## NdMnGe (P4/nmm)
r²SCAN results
ε_2^inter(3 eV): 14
ε_2^inter(5 eV): 12

## Sr4Ag3Au (Pmm2)
r²SCAN results
ε_2^inter(3 eV): 4.2
ε_2^inter(5 eV): 3.0

## ZnAl14Si (Amm2)
r²SCAN results
ε_2^inter(0.5 eV): 239
ε_2^inter(0.75 eV): 165
ε_2^inter(1 eV): 97
ε_2^inter(1.25 eV): 71
ε_2^inter(1.5 eV): 53
ε_2^inter(2 eV): 23

## Zr5Ga (P4/mmm)
r²SCAN results
ε_2^inter(3 eV): 17
ε_2^inter(5 eV): 7.7

## Sr8P5Se (I-4)
r²SCAN+rVV10 results
ε_2^inter(3 eV): 9.8
ε_2^inter(5 eV): 7.7

## CrTiN (P4/nmm)
r²SCAN results
ε_2^inter(0.5 eV): 28
ε_2^inter(0.75 eV): 41
ε_2^inter(1 eV): 32
ε_2^inter(1.25 eV): 24
ε_2^inter(1.5 eV): 16
ε_2^inter(2 eV): 23

## Sr4AuBi2 (R-3m)
r²SCAN+rVV10 results
ε_2^inter(3 eV): 14
ε_2^inter(5 eV): 4.4

## Sc2SbTe (P4/mmm)
r²SCAN+rVV10 results
ε_2^inter(3 eV): 10
ε_2^inter(5 eV): 6.8